Computed values

| Formula | Symmetry | Theory | Result |
|---|---|---|---|
| CrNiB3 | Cmcm | r²SCAN | shear modulus μ 166 GPa; elastic modulus (E) 410 GPa; Poisson coefficient 0.23; calculated density 6.08 g cm⁻³; bulk modulus B 253 GPa; elastic anisotropy index Aᵁ 0.17 |
| fluornatrocoulsellite (Na3CaMg3AlF14) | - | r²SCAN | shear modulus μ 47.5 GPa; elastic modulus (E) 118 GPa; Poisson coefficient 0.25; calculated density 3.05 g cm⁻³; bulk modulus B 78.5 GPa; elastic anisotropy index Aᵁ 0.02 |
| Sc4Mo2Ga3C3 | C2/c | r²SCAN | shear modulus μ 81.7 GPa; elastic modulus (E) 204 GPa; Poisson coefficient 0.25; calculated density 5.61 g cm⁻³; bulk modulus B 135 GPa; elastic anisotropy index Aᵁ 0.01 |
| Sr3Co2O6 | Cmce | r2SCAN+U | shear modulus μ 60 GPa; elastic modulus (E) 152 GPa |
| LiUNbO6 | P2_1/c | r²SCAN | shear modulus μ 54.9 GPa; elastic modulus (E) 140 GPa; Poisson coefficient 0.28; calculated density 5.89 g cm⁻³; bulk modulus B 92.8 GPa; elastic anisotropy index Aᵁ 1.4 |
| Ba2Al6O11 | Pnnm | r²SCAN | shear modulus μ 72.8 GPa; elastic modulus (E) 183 GPa; Poisson coefficient 0.26; calculated density 4.28 g cm⁻³; bulk modulus B 126 GPa; elastic anisotropy index Aᵁ 0.13 |
| Rh4Al | I4/m | r²SCAN | shear modulus μ 112 GPa; elastic modulus (E) 292 GPa; Poisson coefficient 0.30; calculated density 10.6 g cm⁻³; bulk modulus B 248 GPa; elastic anisotropy index Aᵁ 0.74 |
| CaLaGa3 | Cmcm | r²SCAN | shear modulus μ 42 GPa; elastic modulus (E) 101 GPa |
| C7H8N2O4 | P-1 | r2SCAN+rVV10 | shear modulus μ 7.9 GPa; elastic modulus (E) 20.8 GPa; Poisson coefficient 0.31; calculated density 1.56 g cm⁻³; bulk modulus B 13.9 GPa; elastic anisotropy index Aᵁ 14 |
| Sc6CoSb2 | P-62m | r²SCAN | shear modulus μ 46.5 GPa; elastic modulus (E) 116 GPa; Poisson coefficient 0.25; calculated density 4.82 g cm⁻³; bulk modulus B 77.6 GPa; elastic anisotropy index Aᵁ 0.18 |
| Cr4OF11 | P2 | r2SCAN+U | shear modulus μ 50.9 GPa; elastic modulus (E) 114 GPa; Poisson coefficient 0.12; calculated density 3.93 g cm⁻³; bulk modulus B 45.6 GPa; elastic anisotropy index Aᵁ 2.6 |
| FePd4Pt4 | I4/mmm | r²SCAN | shear modulus μ 77.2 GPa; elastic modulus (E) 207 GPa; Poisson coefficient 0.34; calculated density 15.7 g cm⁻³; bulk modulus B 219 GPa; elastic anisotropy index Aᵁ 0.76 |
| Hf4ZnInC2 | P-6m2 | r²SCAN | shear modulus μ 79.0 GPa; elastic modulus (E) 199 GPa; Poisson coefficient 0.26; calculated density 11.2 g cm⁻³; bulk modulus B 135 GPa; elastic anisotropy index Aᵁ 0.57 |
| Ni2Fe3Cr(PO4)6 | R3 | r2SCAN+U | shear modulus μ 60.6 GPa; elastic modulus (E) 159 GPa; Poisson coefficient 0.31; calculated density 3.54 g cm⁻³; bulk modulus B 142 GPa; elastic anisotropy index Aᵁ 0.10 |
| Zr2TeSe3 | C2/m | r2SCAN+rVV10 | shear modulus μ 21.2 GPa; elastic modulus (E) 51.6 GPa; Poisson coefficient 0.22; calculated density 5.56 g cm⁻³; bulk modulus B 25.1 GPa; elastic anisotropy index Aᵁ 3.0 |
| Ti4Pb2C3 | R-3m | r²SCAN | shear modulus μ 52 GPa; elastic modulus (E) 131 GPa |